Ta$_{3}$Ir$_{2}$PdGaAlIn (Pm, #6), ε_[001] = -0.75%, uniaxial by r2SCAN meta-GGA => volume 16.1 Å³/atom
TiAsH (F-43m) by DFT (PBEsol) => volume 15.2 Å³/atom